We ran r2SCAN+rVV10 and r2SCAN on BaSrTeS (space group R3m) (remark: signs depend on the cell's orientation) and found that its piezoelectric stress coefficient e$_{15}$ is 0.08 C m⁻², its piezoelectric stress coefficient e$_{22}$ is -0.08 C m⁻², its piezoelectric stress coefficient e$_{31}$ is 0.08 C m⁻² and its piezoelectric stress coefficient e$_{33}$ is -0.01 C m⁻².
When monoclinic MgMnO$_5$P (space group Cc, No. 9) is calculated with r2SCAN+U and HSE06 (remark: signs depend on the cell's orientation), the piezoelectric stress coefficient e$_{31}$ is -0.45 C m⁻², the piezoelectric stress coefficient e$_{32}$ is -0.06 C m⁻², the piezoelectric stress coefficient e$_{33}$ is -0.85 C m⁻² and the piezoelectric stress coefficient e$_{35}$ is 0.34 C m⁻².